Computed values

NaNb₂WO₈ in No. 2; r2SCAN+U; energy above the ground-state hull 59 meV atom⁻¹; density ρ 6.05 g/cm^3
Ca₂HfS₄ in No. 65; r²SCAN; energy above the ground-state hull 4 meV atom⁻¹; atomization energy per atom 5.37 eV per atom; density ρ 3.69 g/cm^3; formation energy E_f calculated with spin–orbit coupling (SOC) -2.180 eV per atom
Na₃Y₂MnO₆ in No. 12; r2SCAN+U; energy above the ground-state hull 71 meV atom⁻¹; density ρ 4.32 g/cm^3
Re2PCl13 in P21/m; r2SCAN+rVV10; energy above the ground-state hull 0.0 meV atom⁻¹; atomization energy per atom 3.20 eV per atom; density ρ 3.49 g/cm^3; formation energy E_f calculated with spin–orbit coupling (SOC) -0.907 eV per atom